{"compound": "HgK2Se4Si", "space_group": "I-42m", "method": "HSE06+BSE", "binding energy of the lowest direct exciton [eV]": 0.492, "energy of the lowest bright exciton [eV]": 2.332}
{"compound": "CuP3Si2", "space_group": "Imm2", "method": "r²SCAN+SOC", "remark": "The undoped crystal's own electrons and holes change the coefficient by 10 μV/K or more up to 10²⁰ per cm³ at 300 K, up to 10²⁰ at 600 K and up to 10²⁰ at 900 K, and the second set's often at heavier doping and lower temperature too. Those values, of which some even have their sign reversed, hang on the overlap, and on giving electrons and holes the same relaxation time. r2SCAN can close a real gap. HSE06 gives these bands a gap of 0.27 eV", "undoped conductivity over relaxation time (300 K) [×10¹⁸ per Ω m s]": 7.2, "undoped conductivity over relaxation time (600 K) [×10¹⁸ per Ω m s]": 13, "undoped conductivity over relaxation time (900 K) [×10¹⁸ per Ω m s]": 20}
{"compound": "C2H4Ba2F2O6S2", "space_group": "P2_1/c", "method": "HSE06", "calculated least direct gap [eV]": 7.91, "calculated band gap with spin-orbit coupling [eV]": 7.83}
{"compound": "F3Mn", "space_group": "C2/c", "method": "r²SCAN+U", "electrons per atom (filled shells, Mn 3d)": 4.7, "band centre from the valence band top (filled shells, Mn 3d) [eV]": -3.85, "electrons per atom (filled shells, F 2p)": 5.6, "band centre from the valence band top (filled shells, F 2p) [eV]": -4.04}
{"compound": "Ir9TiZr2", "space_group": "P4/mmm", "method": "r²SCAN", "unscreened plasma energy of free electrons [eV]": 5.62, "least unscreened plasma energy over polarisations [eV]": 5.22, "lowest plasmon [eV]": 13.29, "sunlight absorbed by an opaque piece [%]": 38, "daylight through a 10 nm film [%]": 16, "width of hyperbolic range [eV]": 0.00}
{"compound": "Al2GaY3", "space_group": "P-3m1", "method": "r²SCAN", "field gradient Vzz (Ga) [×10²¹ V/m²]": 0.88, "field gradient's asymmetry (Ga)": 0.00, "quadrupole coupling size (Ga) [MHz]": 3.65, "highest NQR line (Ga) [MHz]": 1.82, "field gradient Vzz (Al) [×10²¹ V/m²]": -0.16, "field gradient's asymmetry (Al)": 0.00}
{"compound": "Co2CrV", "space_group": "P4/mmm", "method": "r²SCAN", "mean Bader basin volume (V) [Å³]": 9.8, "mean Bader basin volume (Cr) [Å³]": 10.6, "mean Bader basin volume (Co) [Å³]": 13.4}
{"compound": "Cu2CdGeSTe3", "space_group": "Cm", "system": "Br substituting for Te (site 1 of 2), 1 in 12", "method": "PBEsol", "substitution energy [eV]": 0.00}
{"compound": "greenockite (CdS)", "method": "PBEsol", "elastic constant C33 [GPa]": 96.37, "elastic constant C44 [GPa]": 15.18, "Poisson's ratio (Hill average)": 0.371, "longitudinal speed of sound in a polycrystal [km/s]": 4.191, "transverse speed of sound in a polycrystal [km/s]": 1.895, "elastic Debye temperature [K]": 218.7, "experiment": "C33 93.8 GPa (wurtzite, 300 K), C44 14.7 GPa (hexagonal, single crystal, 293 K, ultrasonic), Poisson's ratio 0.38 (hexagonal, 293 K, polycrystal average from single-crystal data), longitudinal speed of sound 4500 m/s (hexagonal, point group 6mm, single crystal, extensional mode), transverse speed of sound 1.76 km/s, Debye temperature 219 K (wurtzite, 0 K)"}
{"compound": "Au3P11", "space_group": "Cm", "method": "r²SCAN", "highest phonon frequency [cm-1]": 481, "mean phonon frequency [cm-1]": 256, "Debye temperature of the mean phonon frequency [K]": 491, "widest phonon gap [cm-1]": 7, "zero point energy [meV/atom]": 47.6, "isochoric specific heat at 298 K [J/(g K)]": 0.321}
{"compound": "Ba2MgS3", "space_group": "Pnma", "method": "HSE06", "calculated band gap [eV]": 3.23}
{"compound": "zincblende InP", "space_group": "F-43m", "system": "S–Zn defect pair (S_P–Zn_In)", "method": "HSE06", "net spin moment (charge 0) [μB]": 0}
{"compound": "C13H13ClN4O6", "space_group": "P-1", "method": "r²SCAN+rVV10", "nearest neighbours (H–O) [Å]": 0.99, "nearest neighbours (H–N) [Å]": 1.04, "nearest neighbours (C–H) [Å]": 1.08, "nearest neighbours (C–N) [Å]": 1.27, "nearest neighbours (C–C) [Å]": 1.38, "nearest neighbours (C–O) [Å]": 1.38}
{"compound": "triclinic B2Mg2O5", "system": "O vacancy defect (Vac_O), 2i Wyckoff site with reduced coordinates (0.06, 0.86, 0.3)", "method": "HSE06", "transition level above valence band (+2/0) [eV]": 2.99, "transition level below conduction band (+2/0) [eV]": 4.18, "transition level above valence band (0/-1) [eV]": 5.86, "transition level below conduction band (0/-1) [eV]": 1.31, "transition level above valence band (-1/-2) [eV]": 6.18, "transition level below conduction band (-1/-2) [eV]": 1.00}
{"compound": "Se6Sn2Tl3Y", "space_group": "C2/m", "method": "r²SCAN+rVV10", "mean Bader charge (Tl) [e]": 0.54, "mean Bader charge (Y) [e]": 1.93, "mean Bader charge (Sn) [e]": 1.13, "mean Bader charge (Se) [e]": -0.97}
{"compound": "Cr2O12Se4Sr", "space_group": "P2/m", "method": "r²SCAN+U", "energy of formation [eV per atom]": -1.64}
{"compound": "Ba4Rh", "space_group": "Cmce", "method": "r²SCAN+rVV10", "states at the Fermi level [per eV per atom]": 0.72}
{"compound": "Ga2InPSb2", "space_group": "Cm", "method": "r²SCAN", "mean distance from the P site to its 4 nearest neighbours [Å]": 2.468}
{"compound": "Ni2O6PdTi", "space_group": "R3", "system": "temperature: 600 K", "method": "r²SCAN+U", "lattice thermal conductivity (a) [W/(m K)]": 6.7, "lattice thermal conductivity (b) [W/(m K)]": 6.7, "lattice thermal conductivity (c) [W/(m K)]": 6.7}
{"compound": "N6ScZr5", "space_group": "C2/m", "system": "O atom occupying a N lattice site (O_N) (site 1 of 2), 1 out of 18", "method": "GAM", "substitution energy [eV]": -1.94}
{"compound": "CaInZn2", "space_group": "Fm-3m", "method": "r²SCAN", "reflectance (450 nm) [%]": 59, "reflectance (550 nm) [%]": 74, "reflectance (633 nm) [%]": 79, "reflectance (650 nm) [%]": 80}
{"compound": "As2STe2", "space_group": "P-1", "method": "r²SCAN and r²SCAN+rVV10", "electronic permittivity": 11.4, "ionic permittivity": 2.32, "refractive index": 3.37, "birefringence": 0.560, "reflectance below the gap": 0.295, "electronic polarisability [Å³ per formula unit]": 27.4}
{"compound": "V5As4", "space_group": "I4/m", "system": "(100) surface, ending in As over V", "method": "r²SCAN", "tensile surface stress averaged over directions [N/m]": -0.1}
{"compound": "Sc2Si", "space_group": "P2/c", "method": "r²SCAN", "remark": "the magnetic order is undecided", "largest atomic moment [μB]": 0.11, "magnetisation [T]": 0.01, "size of the spin polarisation at Fermi level [%]": 0.00}
{"compound": "RhSnS", "space_group": "P21/c", "system": "Sn vacancy", "method": "r²SCAN with HSE06 band edges", "unpaired electrons (charge 0)": 2, "unpaired electrons (charge -1)": 1}
{"compound": "NiIrZn2", "space_group": "P4/mmm", "method": "r²SCAN", "superconducting temperature at other mu star (0.10) [K]": 0.00, "superconducting temperature at other mu star (0.16) [K]": 0.00}
{"compound": "O3OsPb", "space_group": "Fd-3m", "system": "dilute Ti solute", "method": "r²SCAN", "remark": "it replaces Os", "heat of solution at saturation [eV]": -0.03, "change of volume [Å³ per solute atom]": 1.0}
{"compound": "scheelite-type CsO4Ru", "space_group": "I4_1/a", "method": "HSE06", "sizes of the largest moments within atomic spheres (Ru) [μB]": 0.38}
{"compound": "BeZnSn2As4", "space_group": "I-42m", "method": "r²SCAN", "electron mass (in the ab plane) [m_e]": 0.14, "electron mass (along c) [m_e]": 0.15}
{"compound": "low-BaO5Si2", "system": "holes", "method": "HSE06+SOC", "highest power factor over relaxation time (300 K) [×10¹⁰ W/(m K² s)]": 17, "highest power factor over relaxation time (600 K) [×10¹⁰ W/(m K² s)]": 21, "highest power factor over relaxation time (900 K) [×10¹⁰ W/(m K² s)]": 20}
{"compound": "Ba2Cs3O6Pu", "space_group": "C2/m", "method": "r²SCAN+U", "electrons per atom (filled shells, Cs 5p)": 5.9, "band centre from the valence band top (filled shells, Cs 5p) [eV]": -8.69, "electrons per atom (filled shells, Ba 5p)": 5.9, "band centre from the valence band top (filled shells, Ba 5p) [eV]": -11.46, "electrons per atom (filled shells, Pu 6d)": 1.7, "band centre from the valence band top (filled shells, Pu 6d) [eV]": -2.57}
{"compound": "CuGaSe2(110) (I-42d) on top of InGaP2(100) (P-4m2) [zincblende (110)]", "method": "HSE06", "remark": "not checked against measurements", "valence offset (film less substrate) [eV]": 0.13, "conduction offset (film less substrate) [eV]": -0.29}